Computed values

Task: estimate the DFT (r2SCAN) result for neutral interstitial O in RaAlO6I [P312] (27-atom cell) (remark: doubtful: the cell's symmetry or starting geometry may have kept it from a lower structure).
Answer: largest shift of a host atom 0.079 Å

Task: estimate the hybrid DFT (HSE06) result for a neutral Nb interstitial in Lu2AlNbO7 [Cm] (33-atom cell).
Answer: largest shift of a host atom 0.459 Å

Task: estimate the DFT (r2SCAN) result for a neutral Mg-on-Ir antisite (14-fold site) in Mg2Ir5B2As [P4/mbm] (40-atom cell).
Answer: largest shift of a host atom 0.123 Å

Q: What does DFT (r2SCAN) give for neutral interstitial Ni in La2Ni3Zn5 [P-4m2] (30-atom cell)?
A: The largest shift of a host atom is 0.426 Å.